Simulation summary

| formula | symmetry | functional | remark | atomic volume [Å³/atom] |
|---|---|---|---|---|
| Ba2I3Br | P-3m1, trigonal | SevenNet-0 (machine-learned potential) | - | 40.0 |
| AgCuMn2O4 | P-6m2 | hybrid DFT (HSE06) | not the ground state | 12.1 |